Simulation summary

## Ca2ScNbO6 (P21/c), neutral O vacancy, O-rich
DFT (r2SCAN) results
ΔE_f: 6.87 eV

## Cu (Fm-3m), neutral H interstitial, 27-atom cell, from the pure elements
PBE+D3(BJ) results
remark: doubtful: it includes the strain energy of another functional's geometry
ΔE_f: 0.25 eV